Calculated properties

GeSiO4 (C222_1, no. 20) by HSE06 => theoretical least direct gap 6.43 eV
calcite-type CdCO3 by r2SCAN+D4, Reuss's bound, as under hydrostatic pressure => bulk modulus 102 GPa; vs observed: bulk modulus = 97 GPa